Computed values

Na2ZnF4 (sodium zinc fluoride) [Pbca] / HSE06 hybrid DFT / calculated band gap E_g: 6.8 eV
LiZnVO4 (lithium zinc vanadium oxide) [Imma] / HSE06 hybrid DFT / calculated band gap E_g: 4.3 eV
KNO2 [Cm] / DD-r2SCANH / calculated band gap E_g: 8.2 eV
zinc-blende AlAs [F-43m], +3% uniaxial strain along [110], other dimensions held / HSE06@PBE / calculated band gap E_g: 1.9 eV; vs lab value: unstrained AlAs (F-43m): band gap 2.23 eV
NaGaBrCl3 [Cm] / r2SCAN+rVV10 / calculated band gap E_g: 4.3 eV
wurtzite GeC [P6_3mc], started as wurtzite / HSE06 hybrid DFT / calculated band gap E_g: 3.3 eV
ordered Sr2.5Ca0.5NBi [I4/mmm] / PBE0 / calculated band gap E_g: 1.4 eV
Li2MgSnTe4 (lithium magnesium tin telluride) [I-42m] / evGW0 / calculated band gap E_g: 2.5 eV
ordered Si0.125Ge0.875 [P3m1], -1.5% uniaxial strain along [0001] / DFT (PBEsol) / calculated band gap E_g: 0.0 eV
RbAsF6 [R-3], start: r²SCAN / GW (G₀W₀@r2SCAN) / calculated band gap E_g: 11.3 eV
NdRh6TlB2 [Fm-3m] / DFT (PBEsol) (remark: 4f levels left out) / calculated band gap E_g: 0.0 eV
cubic BAs [F-43m], +2% biaxial strain in the (001) plane / GLLB-SC / calculated band gap E_g: 1.2 eV; vs lab value: unstrained BAs (F-43m): band gap 1.8 eV (approximate value)